CaRhSi2 (Pnma) by DFT-r2SCAN -> interband imaginary permittivity ε″ at 3 eV 7.8, interband imaginary permittivity ε″ at 5 eV 7.1
MgO (P3m1) by DFT-r2SCAN -> bulk modulus B 125 GPa [experiment: MgO (Fm-3m): bulk modulus 162.8 GPa (single crystal, adiabatic, ultrasonic)]